First-principles data

* Zr2IrRu3 (R-3m): PET-OMat-S (machine-learned potential) C44 75.66 GPa, Poisson's ratio (Voigt–Reuss–Hill average) 0.348, aggregate compressional wave velocity VP 5.360 km/s, isotropic aggregate VS 2.586 km/s, Debye temperature ΘD from the average sound velocity 338.7 K
* CaPb2Te3 (P-3m1, No. 164), fixed SrPb2Te3 cell: PET-OMAD-S (machine-learned potential) C44 31.10 GPa, Poisson's ratio (Voigt–Reuss–Hill average) 0.253, aggregate compressional wave velocity VP 3.022 km/s, isotropic aggregate VS 1.737 km/s, Debye temperature ΘD from the average sound velocity 176.3 K
* SrCa2Al4O9 (R32, No. 155): MACE-MPA-0+D3(BJ) (machine-learned potential) C44 20.02 GPa, Poisson's ratio (Voigt–Reuss–Hill average) 0.314
* CeOI2 (R3m, No. 160): SevenNet-l3i5+D3(BJ) (machine-learned potential) C44 3.71 GPa, Poisson's ratio (Voigt–Reuss–Hill average) 0.351
* HfZn (P4/nmm, No. 129): SevenNet-l3i5 (machine-learned potential) (remark: doubtful: it relaxed to a cell whose proportions differ from the given one's by over 8%) C44 50.82 GPa, Poisson's ratio (Voigt–Reuss–Hill average) 0.382, aggregate compressional wave velocity VP 3.564 km/s, isotropic aggregate VS 1.556 km/s, Debye temperature ΘD from the average sound velocity 197.8 K
* BaPtAl2 (R3m, No. 160): PET-OMat-S (machine-learned potential) C44 12.87 GPa, Poisson's ratio (Voigt–Reuss–Hill average) 0.292, aggregate compressional wave velocity VP 3.807 km/s, isotropic aggregate VS 2.064 km/s, Debye temperature ΘD from the average sound velocity 231.9 K
* Hf5ZrO3 (P31m, No. 157): PET-OMat-S (machine-learned potential) C44 86.35 GPa, Poisson's ratio (Voigt–Reuss–Hill average) 0.284, aggregate compressional wave velocity VP 4.590 km/s, isotropic aggregate VS 2.522 km/s, Debye temperature ΘD from the average sound velocity 335.2 K
* Al7NP6 (I-4m2, No. 119): PET-MAD-S 1.6+D3(BJ) (machine-learned potential) C44 71.58 GPa, Poisson's ratio (Voigt–Reuss–Hill average) 0.252, empirically estimated Vickers hardness 8.295 GPa, aggregate compressional wave velocity VP 8.150 km/s, isotropic aggregate VS 4.692 km/s, Debye temperature ΘD from the average sound velocity 586.8 K